Calculated properties

According to r2SCAN meta-GGA, CePd5Al2 [I4/mmm, #139] has an Al 3p orbital occupancy per atom of 2.2 and an Al 3p-band center vs. EF (occupied states) of -4.10 eV.

At the DFT-LDA level, ordered Mg0.5Cd0.5S0.5Se0.5 [Pmc21, #26] (remark: doubtful: it includes the strain energy of another functional's geometry) shows an enthalpy of formation of -0.98 eV per atom.

At the GGA-PBEsol level, Pd4Si3Ge [Pm] shows a lowest q = 0 optical phonon frequency ν_opt (minus sign if imaginary) of 94.93 cm-1.

According to r2SCAN meta-GGA, Cs2UTe3O12 [R-3m, #166] has a cell volume per atom of 16.5 Å³ per atom.

According to r2SCAN meta-GGA, carborundum (SiC) [P63mc, #186] has a Si 3p orbital occupancy per atom of 2.0, a C 2p orbital occupancy per atom of 3.8 and an occupied C 2p band center relative to the valence band maximum of -3.67 eV.

According to r2SCAN meta-GGA, Eu2Ge [Pnma, #62] has a magnetic moment per atom of 4.67 Bohr magnetons per atom.

At the HSE06 hybrid DFT level, CaIn2F8 [C2/m, #12] shows a calculated direct gap Eg^dir of 6.75 eV.

At the r2SCAN meta-GGA level, BaHfWO6 [Pna21] shows a cell volume per atom of 14.2 Å³ per atom.

At the r2SCAN+rVV10 level, Er6MnTe2 [P-62m, #189] shows an Er 5d PDOS at EF (states/eV/Er atom) of 0.63, a Mn 3d PDOS at EF (states/eV/Mn atom) of 0.27, a Te 5s PDOS at EF (states/eV/Te atom) of 0.005 and a Te 5p PDOS at EF (states/eV/Te atom) of 0.035.

At the r2SCAN+rVV10 level, Sb4As3 [R-3m, #166] shows an enthalpy of formation of 0.01 eV per atom.

According to HSE06 hybrid DFT, Sr6Pb2SO [Fm-3m] (remark: doubtful: the gap is so narrow that the bands may be inverted) has a directionally averaged hole effective mass (harmonic mean) of 0.052 m₀.

At the r2SCAN+rVV10 level, NaBa2O [Cmme] shows a DOS(EF) of 0.49 per eV per atom.

According to GW (G0W0@HSE06), Ag2HgGeTe3Se [Cm, #8] has a calculated band gap of 0.64 eV.

According to HSE06 hybrid DFT, MnFeInGa [Pmmm, #47] has a calculated band gap of 0.00 eV.

At the r2SCAN meta-GGA level, LaHfZrN3 [P21/m, #11] shows an interband imaginary permittivity ε″ at 0.5 eV of 34, an interband imaginary permittivity ε″ at 0.75 eV of 29, an interband imaginary permittivity ε″ at 1 eV of 19, an interband imaginary permittivity ε″ at 1.25 eV of 17, an interband imaginary permittivity ε″ at 1.5 eV of 13 and an interband imaginary permittivity ε″ at 2 eV of 5.1.

At the r2SCAN+SOC level, holes in the valence band of shirokshinite (K0.5Na0.5MgSi2O5F) (remark: The holes are so heavy that they may hop rather than move in bands, which the calculation assumes) shows a thermopower at 300 K for a doping level of 1e+18 cm⁻³ of 740 μV/K, a thermopower at 300 K for a doping level of 1e+19 cm⁻³ of 542 μV/K, a thermopower at 300 K for a doping level of 1e+20 cm⁻³ of 344 μV/K and a thermopower at 300 K for a doping level of 1e+21 cm⁻³ of 148 μV/K.